Calculations on Y2ScH3Te3 (P-6m2) with r2SCAN+rVV10 yield a unit cell volume (9 atoms) of 165.8 Å³. Calculations on beta-Zr<sub>2</sub>N<sub>2</sub>S with vdW-DF3-opt2 yield a unit cell volume of 144.4 Å³ and a number of formula units Z of 2. With r2SCAN+rVV10, we obtain for Cs6 I2 Pt1 Se1 (No. 99) a unit cell volume of 929.8 Å³ and a number of atoms in the cell of 20. With HSE06+D3, we obtain for Br2 Cl1 In1 (No. 5) a unit cell volume of 496.7 Å³ and a number of atoms in the cell of 16. With DFT-HSE06, we obtain for La1 O6 Ta3 (No. 182) a unit cell volume (Z = 2) of 269.2 Å³. Calculations on B2 Co1 Fe1 Ni2 (No. 111) with DFT-PBEsol yield a unit cell volume (24 atoms) of 204.2 Å³ and a volume per atom of 8.510 Å³. Calculations on Ba1 Cs1 P1 (No. 216) with SCAN yield a unit cell volume of 503.8 Å³ and a number of formula units Z of 4. Calculations on Au4 Ga3 La2 Si1 (No. 115) with DFT-r2SCAN yield a unit cell volume of 205.8 Å³ and a number of formula units Z of 1. With r2SCAN+rVV10, we obtain for Ag1 Pd3 Te2 Zn2 (No. 51) a unit cell volume (Z = 2) of 288.3 Å³. Calculations on Ge2 Pd6 Si1 (No. 174) with DFT-PBE yield a unit cell volume of 136.6 Å³ and a number of formula units Z of 1. Calculations on B2 YAu (Pm-3m) with PET-OMAD-S (machine-learned potential) yield a unit cell volume (Z = 1) of 44.64 Å³. Calculations on LiCrO2 (C2/m) with DFT-PBEsol yield a unit cell volume (8 atoms) of 67.76 Å³ and a volume per atom of 8.470 Å³. With r2SCAN+U, we obtain for CuNi3O4 (Cmmm) a unit cell volume (Z = 2) of 148.5 Å³. With DFT-PBEsol, we obtain for Ge2SiN4 (Fd-3m) a unit cell volume of 526.1 Å³, a number of atoms in the cell of 56 and a volume per atom of 9.394 Å³. With DFT-PBE, we obtain for Ga1 In3 O6 (No. 146) a unit cell volume (hexagonal axes, 30 atoms) of 372.3 Å³ and a volume per atom of 12.41 Å³. Calculations on ScOI (Pmmn) with rev-vdW-DF2 yield a unit cell volume (Z = 2) of 138.1 Å³.